C7H12O10SZn in Cc was studied in HSE06, where its theoretical electronic band gap equals 4.29 eV.
ordered PbZr0.5Ti0.5O3 in No. 38 was studied in DD-RSH-CAM with spin-orbit coupling, where its theoretical electronic band gap equals 4.01 eV.
C20H24N2O14Rb2 in No. 2 was studied in HSE06, where its theoretical electronic band gap equals 2.55 eV.
Within HSE06, Tl5InCl6 in No. 12 is found to have a theoretical electronic band gap of 2.67 eV.
Ba3In2As2P2 in No. 5 was studied in DD-r2SCANH, where its theoretical electronic band gap equals 1.85 eV.
tetragonal CsSnBr3 (in the unit cell of CsPbBr3) was studied in revM11, where its theoretical electronic band gap equals 5.88 eV.
Within HSE12s, MgMoRh2 in P4/mmm is found to have a theoretical electronic band gap of 0.00 eV.
Experimentally, Sb (amorphous) has a band gap of 0.1 eV. Within TM, Sb in No. 65 is found to have a theoretical electronic band gap of 0.00 eV.
Within HSE06, Rb2BaU2O7 in No. 139 is found to have a theoretical electronic band gap of 3.75 eV.
Cs2KLa3Se6 in No. 12 was studied in HISS+SOC, where its theoretical electronic band gap equals 3.12 eV.
Within HSE06, LuGaF6 in No. 225 is found to have a theoretical electronic band gap of 8.88 eV.
Within HSE12s, CaLaMg4Cu4 in No. 2 is found to have a theoretical electronic band gap of 0.00 eV.
Within r²SCAN, La8CoGa2 in No. 12 is found to have a theoretical electronic band gap of 0.00 eV.
Within HSE06, La2(CN2)NI in No. 65 is found to have a theoretical electronic band gap of 2.50 eV.
The (100) surface plane of RbZnInAs2 in No. 12 (thickness t = 20.2 Å) was studied in HSE06, where its theoretical electronic band gap equals 0.94 eV.
Within HSE06, Zr4AsC2S in No. 187 (in the unit cell of Zr4AsN2S) is found to have a theoretical electronic band gap of 0.00 eV.